When MoCo4Pt in F-43m, no. 216 is calculated with PBEsol+DMFT, the Sommerfeld coefficient γ is 61.56 mJ/(mol K²).
When MgPd8 in I4/mmm, no. 139 is calculated with PBEsol+DMFT at 600 K with a fixed double counting, the relative DMFT spectral weight of the magnetic ions at the poorer gap edge (taken as 0 for no gap or a gap set by a wide band) is 0.00 % and the electronic heat capacity coefficient by DMFT is 27.45 mJ/(mol K²).
We ran PET-MAD, harmonic, on a structure that the potential relaxed and DFT didn't on Ir2MoO7 in P21/c and found that its edge ratio ν_high/ν_low of the lowest-lying vibrational band gap predicted by an ML potential (1 for a gapless spectrum) is 1.02, its zero-point vibrational energy (ZPVE) from a machine-learning interatomic potential is 75.0 meV/atom and its MLIP vibrational entropy S_vib at 298 K is 173 J/(mol K).
When SrIrPdGa2 in P4/nmm, no. 129 is calculated with r2SCAN, the energy above the ground-state hull is 19 meV/atom, the crystal binding energy relative to isolated atoms is 4.44 eV/atom, the N(E_F) is 0.49 per eV per atom, the bare Sommerfeld coefficient is 5.75 mJ/(mol K²), the theoretical density is 9.00 g/cc and the heat of formation with spin-orbit effects included is -0.689 eV/atom.
We ran r2SCAN on MnPd2 in Pnma and found that its energy above the ground-state hull is 0.0 meV/atom, its crystal binding energy relative to isolated atoms is 4.26 eV/atom, its N(E_F) is 0.20 per eV per atom, its bare Sommerfeld coefficient is 1.41 mJ/(mol K²) and its theoretical density is 9.98 g/cc.
When ZrSn3O8 in Pmmm, no. 47 is calculated with r2SCAN, harmonic, the first phonon band gap edge ratio from r2SCAN (upper/lower, 1 when there is no gap) is 1, the r2SCAN zero-point vibrational energy is 69.8 meV/atom and the entropy of lattice vibrations at 298 K at the r2SCAN level is 215 J/(mol K).
When Hf3TiC4 in Pm-3m, no. 221 is calculated with PBEsol+DMFT at 600 K with a fixed double counting, the relative DMFT spectral weight of the magnetic ions at the poorer gap edge (taken as 0 for no gap or a gap set by a wide band) is 0.00 % and the electronic heat capacity coefficient by DMFT is 2.4 mJ/(mol K²).
When Fe2NiCu in P4mm, no. 99 is calculated with r2SCAN, the energy above the ground-state hull is 86 meV/atom, the crystal binding energy relative to isolated atoms is 4.44 eV/atom, the N(E_F) is 0.67 per eV per atom, the bare Sommerfeld coefficient is 6.28 mJ/(mol K²) and the theoretical density is 8.48 g/cc.
When SrCaSeS in R3m, no. 160 is calculated with r2SCAN+rVV10, the heat capacity at constant volume (50 K) is 28.0 J/(mol K), the heat capacity at constant volume (100 K) is 65.6 J/(mol K), the heat capacity at constant volume (200 K) is 88.8 J/(mol K), the heat capacity at constant volume (298 K) is 94.4 J/(mol K), the heat capacity at constant volume (600 K) is 98.4 J/(mol K) and the heat capacity at constant volume (1000 K) is 99.2 J/(mol K).
When Bi2RuScO6 in P4/mmm, no. 123 is calculated with PBEsol+DMFT, the Sommerfeld coefficient γ is 28.52 mJ/(mol K²).
When Ag3Au2Sn in Fddd, no. 70 is calculated with r2SCAN, the energy above the ground-state hull is 49 meV/atom, the crystal binding energy relative to isolated atoms is 3.15 eV/atom, the N(E_F) is 0.26 per eV per atom, the bare Sommerfeld coefficient is 3.72 mJ/(mol K²), the theoretical density is 12.66 g/cc and the heat of formation with spin-orbit effects included is -0.030 eV/atom.
When a (10-10) slab of TaCo in P63/mmc, no. 194 (4.3 Å thick) is calculated with PBEsol+DMFT, the Sommerfeld coefficient γ is 19.240 mJ/(mol K²).
When La2Ni2Ge3 in Cmcm, no. 63 is calculated with r2SCAN, the energy above the ground-state hull is 114 meV/atom, the crystal binding energy relative to isolated atoms is 4.80 eV/atom, the N(E_F) is 0.42 per eV per atom, the bare Sommerfeld coefficient is 7.00 mJ/(mol K²) and the theoretical density is 7.39 g/cc.
When AgPdSnSe4 in Imma, no. 74 is calculated with r2SCAN, the energy above the ground-state hull is 8 meV/atom, the crystal binding energy relative to isolated atoms is 3.24 eV/atom, the N(E_F) is 0.34 per eV per atom, the bare Sommerfeld coefficient is 5.53 mJ/(mol K²), the theoretical density is 6.42 g/cc and the heat of formation with spin-orbit effects included is -0.332 eV/atom.
We ran PBEsol+DMFT on V3NP in I4/mcm and found that its Sommerfeld coefficient γ is 18.225 mJ/(mol K²).
We ran r2SCAN on Au5InGe in P4/mmm and found that its energy above the ground-state hull is 63 meV/atom, its crystal binding energy relative to isolated atoms is 3.36 eV/atom, its N(E_F) is 0.31 per eV per atom, its bare Sommerfeld coefficient is 5.18 mJ/(mol K²), its theoretical density is 14.78 g/cc and its heat of formation with spin-orbit effects included is -0.017 eV/atom.